DFT results

HSE06 hybrid DFT predicts that TaSnSi2CGe3 [Cm] has a unit cell volume (Z = 2) of 333.2 Å³.

EAM (force field) predicts that WCuAl10 [R-3] has a unit cell volume (hexagonal axes, Z = 3) of 592.5 Å³ and a volume per atom of 16.46 Å³.

r2SCAN meta-GGA predicts that MgCd2Zn4O7 [R3m] has a unit cell volume (hexagonal axes) of 543.8 Å³, a number of atoms in the cell of 42 and a volume per atom of 12.95 Å³.

DFT-LDA gives Heusler TiCu2Al a unit cell volume (16 atoms) of 204.2 Å³.

r2SCAN meta-GGA gives Ca3(AsO4)2 [C2/c] a unit cell volume (Z = 4) of 653.1 Å³ and a volume per atom of 12.56 Å³.

r2SCAN meta-GGA gives TbAgS2 [R-3m] a unit cell volume (hexagonal axes) of 256.8 Å³, a number of formula units Z of 3 and a volume per atom of 21.40 Å³.

r2SCAN meta-GGA gives BaLaMgTaO6 [F-43m] a unit cell volume of 521.6 Å³ and a number of atoms in the cell of 40.

HSE06 hybrid DFT predicts that Pd5Pb [R32] has a unit cell volume (hexagonal axes) of 290.6 Å³ and a number of atoms in the cell of 18.

MACE-MPA-0 (machine-learned potential) gives Si4C2SnGe [Pm] a unit cell volume (8 atoms) of 134.3 Å³.

r2SCAN meta-GGA predicts that Fe2NiPt [P4/mmm] has a unit cell volume of 50.79 Å³ and a number of formula units Z of 1.

r2SCAN+rVV10 gives Li2CuVS4 [P-42m] a unit cell volume (Z = 1) of 182.5 Å³.

DFT (PBEsol) gives Mg2TeSe5 [C2/c] a unit cell volume (32 atoms) of 793.8 Å³.

DFT (PBEsol) predicts that orthorhombic TiNiSi has a unit cell volume of 153.5 Å³ and a number of formula units Z of 4.

HSE06 hybrid DFT gives Ca2ScBiO6 [R-3] a unit cell volume (hexagonal axes, Z = 3) of 392.7 Å³ and a volume per atom of 13.09 Å³.

vdW-DF predicts that β-Sn [I41/amd] has a unit cell volume of 125.1 Å³ and a number of atoms in the cell of 4.

r2SCAN meta-GGA gives Ge7Sn3 [Imm2] a unit cell volume of 527.7 Å³ and a number of atoms in the cell of 20.

DFT (PBEsol) predicts that PbHfO3 [R3m] has a unit cell volume (hexagonal axes) of 213.5 Å³ and a number of atoms in the cell of 15.

r2SCAN meta-GGA predicts that LaCN2Cl [P21/m] has a unit cell volume of 160.8 Å³, a number of formula units Z of 2 and a volume per atom of 16.08 Å³.

r2SCAN meta-GGA predicts that CsAcTeSe [R3m] has a unit cell volume (hexagonal axes) of 513.6 Å³, a number of atoms in the cell of 12 and a volume per atom of 42.80 Å³.

r2SCAN meta-GGA predicts that RhNiAl2 [P4/mmm] has a unit cell volume (Z = 1) of 50.08 Å³ and a volume per atom of 12.52 Å³.

DFT (PBEsol) predicts that PuZn2 [Fd-3m] has a unit cell volume (24 atoms) of 427.0 Å³.

r2SCAN meta-GGA gives Sn2PbMg2Se2Te3 [Immm] a unit cell volume (Z = 2) of 571.0 Å³.

HSE06+D3(BJ) predicts that C17H22B10 [P-1] (remark: doubtful: the cell isn't fully relaxed) has a unit cell volume of 887.4 Å³ and a number of formula units Z of 2.

SevenNet-l3i5 (machine-learned potential) gives MgSnO2 [P42mc] a unit cell volume of 298.6 Å³, a number of atoms in the cell of 16 and a volume per atom of 18.66 Å³.

DFT (PBEsol) gives HfTi3N2 [Amm2] a unit cell volume of 153.6 Å³, a number of atoms in the cell of 12 and a volume per atom of 12.80 Å³.

DFT-LDA gives Tl3Ga3S3Te2Se [P31m] a unit cell volume of 318.0 Å³, a number of formula units Z of 1 and a volume per atom of 26.50 Å³.

DFT (PBE) predicts that TlAlPAs [Pm] has a unit cell volume (Z = 2) of 205.9 Å³.

MACE-MPA-0 (machine-learned potential) gives CuInSn2O6 [R3] a unit cell volume (hexagonal axes, 30 atoms) of 383.8 Å³.

DFT (PBE) predicts that HfZrN2 [P-6m2] has a unit cell volume of 47.72 Å³ and a number of atoms in the cell of 4.

r2SCAN meta-GGA gives RhPt6Al [P4/mmm] a unit cell volume (Z = 1) of 119.2 Å³.

r2SCAN+rVV10 predicts that Ce(NH3)3Cl3 [P-1] has a unit cell volume of 422.1 Å³, a number of atoms in the cell of 32 and a volume per atom of 13.19 Å³.

PET-OMat-S (machine-learned potential) predicts that HfZrS4 [Cmmm] has a unit cell volume (12 atoms) of 278.1 Å³ and a volume per atom of 23.18 Å³.